VFe4Pd (F-43m) by OFR2 (remark: doubtful) => unit cell volume (24 atoms) 287.3 Å³
PdNiGe$_{2}$ (P2$_{1}$/m) by PET-OMat-S (machine-learned potential) => unit cell volume 121.5 Å³, number of atoms in the cell 8, volume per atom 15.19 Å³